DFT-r2SCAN gives Chevrel-phase NdMo₆S₈ (remark: 4f levels left out) a calculated band-gap energy of 0.00 eV. Experiment gives it a band gap of 0 eV (Chevrel phase, a metal, no gap).
DFT-r2SCAN gives amorphous Ni₅₀Ta₂₀B₃₀ (remark: a learned potential made the glass) an electrical resistivity at 300 K from the Kubo-Greenwood formula of 188 uOhm cm.